Computed values

## InGa3P2As2 in Cm
LAK results
remark: doubtful: it includes the strain energy of another functional's geometry
enthalpy of formation: -0.46 eV per atom

## Y2C3(100) contact to tetragonal HfO2(001)
r²SCAN+rVV10 with HSE06 band edges results
remark: this method failed a lab check: a barrier's change between two metals on one substrate
electron injection barrier: 0.85 eV
hole injection barrier: 5.46 eV